Calculated properties

| crystal | symmetry | method | cation-site CO adsorption energy [eV] |
|---|---|---|---|
| LiNi16IrO18(134) slab | Cm, #8 | r2SCAN+U | -3.28 |